Computed values

Compound	Symmetry	Functional	Remark	Result
1T-TiSe2	P-3m1	r2SCAN + spin-orbit coupling	The undoped crystal's own electrons and holes change the coefficient by 10 μV/K or more up to 10²⁰ per cm³ at 300 K, up to 10²¹ at 600 K and up to 10²¹ at 900 K, and the second set's often at heavier doping and lower temperature too. Those values, of which some even have their sign reversed, hang on the overlap, and on giving electrons and holes the same relaxation time. r2SCAN can close a real gap. HSE06 gives these bands no gap	number density of carriers of each sign without doping at 300 K 3.8e+20 per cm³; number density of carriers of each sign without doping at 600 K 4.7e+20 per cm³; number density of carriers of each sign without doping at 900 K 5.9e+20 per cm³
YPS	Pnma	HSE06 + spin-orbit coupling	-	number density of carriers of each sign without doping at 600 K 2.6e+16 per cm³; number density of carriers of each sign without doping at 900 K 8.2e+17 per cm³
Al2CTe	I-42d	HSE06 + spin-orbit coupling	-	number density of carriers of each sign without doping at 900 K 2.5e+16 per cm³
Ca2CdAs2	Cmc21	r2SCAN + spin-orbit coupling	-	number density of carriers of each sign without doping at 900 K 1.2e+16 per cm³
MgGeSb2	I-42d	r2SCAN + spin-orbit coupling	The undoped crystal's own electrons and holes change the coefficient by 10 μV/K or more up to 10¹⁸ per cm³ at 600 K and up to 10¹⁹ at 900 K, and the second set's often at heavier doping and lower temperature too. Those values hang on the gap, and on giving electrons and holes the same relaxation time. r2SCAN usually makes a gap too narrow. HSE06 gives these bands a gap of 0.87 eV	number density of carriers of each sign without doping at 300 K 4.6e+13 per cm³; number density of carriers of each sign without doping at 600 K 8.3e+16 per cm³; number density of carriers of each sign without doping at 900 K 1.6e+18 per cm³